Computed values

According to HSE06+D3, monoclinic CsBa₂SnS₄Cl (space group P2₁/c, No. 14) has a unit cell volume of 1068 Å³ and a number of atoms in the cell of 36.